Formula & Space group & System & Functional & Remark & Result \\
\hline
RbBrF2 & P63/mmc & -1% biaxial strain in the (0001) plane & SevenNet-0 (machine-learned potential) & - & lowest zone-centre optic mode frequency (negative when imaginary) 20.41 cm⁻¹ \\
Ag2In & Cmcm & +1.5% biaxial strain in the (001) plane & r2SCAN & doubtful: the k-mesh, or the interpolation on it, may be too coarse & lowest zone-centre optic mode frequency (negative when imaginary) 62.97 cm⁻¹ \\
ordered Cd0.2Hg0.8Se & I-4 & - & Stillinger-Weber (force field) & - & lowest zone-centre optic mode frequency (negative when imaginary) 62.88 cm⁻¹ \\
Cu2ZnPbTe4 & I-42m & - & PET-OMat-S (machine-learned potential) & metallic, and in good metals electrons carry most of the heat; the lattice part leaves out scattering by electrons, so may be too high & lowest zone-centre optic mode frequency (negative when imaginary) 37.13 cm⁻¹; lattice thermal conductivity (κxx + κyy + κzz)/3 at 300 K 4.103 W m⁻¹ K⁻¹; in-plane (⊥ c) lattice thermal conductivity at 300 K 4.347 W m⁻¹ K⁻¹; c-axis κ_lat at 300 K 3.616 W m⁻¹ K⁻¹; average κL at 300 K (isotopically pure) 4.142 W m⁻¹ K⁻¹ \\
GeSi5C2 & Pmm2 & +3.6% uniaxial strain along [100], other dimensions held & HSE06 & - & lowest zone-centre optic mode frequency (negative when imaginary) 111.3 cm⁻¹ \\
NbS2F2 & P-1 & - & rVV10 & - & lowest zone-centre optic mode frequency (negative when imaginary) 115.4 cm⁻¹ \\
CuMnAs & P4/nmm & -3% biaxial strain in the (001) plane & r2SCAN & not the ground state; doubtful: it relaxed to a cell whose proportions differ from the given one's by over 8% & lowest zone-centre optic mode frequency (negative when imaginary) 65.78 cm⁻¹ \\
BeZn3S2Se2 & Cmm2 & - & PBEsol & - & lowest zone-centre optic mode frequency (negative when imaginary) 78.17 cm⁻¹; mean clamped-ion dielectric constant 6.459; directionally averaged long-wavelength refractive index 2.542 \\